Computed values

Task: estimate the HSE06+D3 result for C6H4Br2O2Te [Pc].
Answer: volume of the conventional unit cell 456.0 Å³ and number of formula units Z 2

Task: estimate the SevenNet-l3i5 (machine-learned potential) result for orthorhombic RuRh4Ni [Amm2].
Answer: volume of the conventional unit cell 166.1 Å³ and number of atoms in the cell 12

Task: estimate the SevenNet-0+D3(BJ) (machine-learned potential) result for beta-Si3N4 [P63/m].
Answer: volume of the conventional unit cell (Z = 2) 146.4 Å³ and volume per atom 10.46 Å³

Task: estimate the DFT-r2SCAN result for monoclinic Ca5Lu4O11 [C2/m].
Answer: volume of the conventional unit cell (40 atoms) 542.0 Å³ and volume per atom 13.55 Å³

Q: What does r2SCAN+rVV10 give for La6FeBi2 [Fm-3m]?
A: The volume of the conventional unit cell is 1102 Å³ and the number of formula units Z is 4.

Q: What does MACE-MPA-0 (machine-learned potential) give for orthorhombic SrYPt4C4 [F222] (remark: doubtful: it relaxed to a cell whose proportions differ from the given one's by over 8%)?
A: The volume of the conventional unit cell (Z = 4) is 597.6 Å³.

Q: What does r2SCAN+rVV10 give for triclinic ZrNO4 [P-1]?
A: The volume of the conventional unit cell (72 atoms) is 905.0 Å³.

Task: estimate the DFT-PBEsol result for orthorhombic Si3C [Pmn21].
Answer: volume of the conventional unit cell 117.4 Å³ and number of atoms in the cell 8